Calculated properties

formula & space group & functional & remark & result \\
\hline
non-crystalline Ge44Sb20Te30Se6 (at.%) & - & r²SCAN+rVV10 & a learned potential made the glass & vibrational entropy at 300 K 5.26 k_B per atom; zero-point energy 22.9 meV/atom \\
La4AgAu3 & Pmm2 & DFT-r2SCAN & - & energy above hull 2 meV/atom; cohesive energy 4.35 eV/atom; states at Fermi level 0.64 per eV per atom; unenhanced Sommerfeld coefficient 12.08 mJ/(mol K²); density 9.31 g/cm³; formation energy with spin-orbit coupling -0.763 eV/atom \\
Ti6ZnSn & P4/mmm & PBEsol+DMFT & - & electronic heat capacity coefficient γ 27.128 mJ/(mol K²) \\
Fe3CoMn2 & P4/mmm & PBEsol+DMFT & - & electronic heat capacity coefficient γ 43.116 mJ/(mol K²) \\
Ba2FeUO6 & Fm-3m & r²SCAN+U & - & isochoric heat capacity (50 K) 50 J/(mol K); isochoric heat capacity (100 K) 113 J/(mol K); isochoric heat capacity (200 K) 183 J/(mol K); isochoric heat capacity (298 K) 212 J/(mol K); isochoric heat capacity (600 K) 238 J/(mol K); isochoric heat capacity (1000 K) 245 J/(mol K) \\
ZnSc2Se4 & Fd-3m & r²SCAN, harmonic & - & ratio of the lowest phonon gap's upper edge to its lower (1 if there is no gap) by r2SCAN 1.05; zero-point energy by r2SCAN 29.6 meV per atom; vibrational entropy at 298 K by r2SCAN 242.9 J/(mol K) \\
CaMnP2O7 & P-1 & r²SCAN+U & - & isochoric heat capacity (50 K) 26 J/(mol K); isochoric heat capacity (100 K) 78 J/(mol K); isochoric heat capacity (200 K) 144 J/(mol K); isochoric heat capacity (298 K) 183 J/(mol K); isochoric heat capacity (600 K) 238 J/(mol K); isochoric heat capacity (1000 K) 260 J/(mol K) \\
TiTa2Ru3 & P4/mmm & DFT-r2SCAN & - & energy above hull 53 meV/atom; cohesive energy 7.10 eV/atom; states at Fermi level 0.81 per eV per atom; unenhanced Sommerfeld coefficient 11.46 mJ/(mol K²); density 12.94 g/cm³; formation energy with spin-orbit coupling -0.521 eV/atom \\